[HSE06 hybrid DFT] zircon-type VLuO₄: unit cell volume = 307.4 Å³, number of atoms in the cell = 24
[AM05] α-Ti (P6₃/mmc): unit cell volume (2 atoms) = 33.34 Å³
[DFT (PBE)] CuInO2 (P4mm): volume of the unit cell = 53.42 Å³, number of formula units Z = 1
[r²SCAN+rVV10] monoclinic Tl₂PaPuS₄ (thallium protactinium plutonium sulfide) (P2/m): volume of the unit cell = 212.7 Å³, number of formula units Z = 1
[DFT (PBE)] Cs3BP2 (C2/c): unit cell volume (24 atoms) = 955.4 Å³
[r²SCAN+D3(BJ)] trigonal Pt₂HfS₅Se (P3m1): unit cell volume (9 atoms) = 181.3 Å³
[DFT (PBE)] tetragonal CsSn₂Cl₅ (cesium tin chloride) (I4/mcm): unit cell volume (Z = 4) = 1060 Å³
[PET-OMat-S (machine-learned potential)] Cs2AuTlI6 (P4/mmm): volume of the conventional unit cell = 457.1 Å³, number of atoms in the cell = 10, volume per atom = 45.71 Å³